Computed values

crystal	method	remark	ion-clamped dielectric constant	static dielectric constant (electronic + ionic)
amorphous GeSeS (atomic ratio Ge:Se:S = 30:20:50)	r2SCAN+rVV10	a learned potential made the glass	4.91	6.60
amorphous HfZrSrOx (Hf:Zr:Sr = 51:40:9)	r2SCAN+rVV10	a learned potential made the glass	4.28	20.3
amorphous Ge30Si30Se40	r2SCAN+rVV10	a learned potential made the glass	9.90	13.8
amorphous Si0.286B0.414N0.3:H (30 at.% H, 1.978 g/cm3)	r2SCAN+rVV10	a learned potential made the glass	6.00	8.75
amorphous NbSiOx (Nb:Si = 58:42)	r2SCAN+rVV10	a learned potential made the glass; the cells have voids	3.29	12.5
amorphous BiTaWOx (Bi:Ta:W = 65:22:13)	r2SCAN+rVV10	a learned potential made the glass	4.85	31.1
amorphous AlGeOx (Al:Ge = 73:27)	r2SCAN+rVV10	a learned potential made the glass	2.94	9.31
amorphous In-Zn-O (cation ratio In:Zn = 52:48)	r2SCAN+rVV10	a learned potential made the glass	4.54	14.8
amorphous Sn-In-Ga-O (cation ratio Sn:In:Ga = 42:31:27)	r2SCAN+rVV10	a learned potential made the glass	4.19	13.8
amorphous Si-Sr-O-N (cation ratio Si:Sr = 84:16, N/(N+O) = 0.74)	r2SCAN+rVV10	a learned potential made the glass	3.59	9.38
amorphous Al60Si32B8 oxynitride with 50% N	r2SCAN+rVV10	a learned potential made the glass	3.36	7.74
amorphous AlMgBTiOx (Al:Mg:B:Ti = 61:17:14:8)	r2SCAN+rVV10	a learned potential made the glass	2.95	9.62
amorphous titanium lead oxide (Pb/(Ti+Pb) = 0.08)	r2SCAN+rVV10	a learned potential made the glass	5.62	34.3
amorphous Hf-Zr-O-N (cation ratio Hf:Zr = 67:33, N/(N+O) = 0.14)	r2SCAN+rVV10	a learned potential made the glass	4.93	21.5
amorphous Al-Zr-O-N (cation ratio Al:Zr = 91:9, N/(N+O) = 0.41)	r2SCAN+rVV10	a learned potential made the glass	3.69	10.4
amorphous B53Si47 oxynitride with 32% N	r2SCAN+rVV10	a learned potential made the glass; the cells have voids	2.49	4.21